Calculated properties

We ran revPBE0 on Mg3Zn3S2Se4 (Cm) and found that its calculated bandgap energy is 3.78 eV.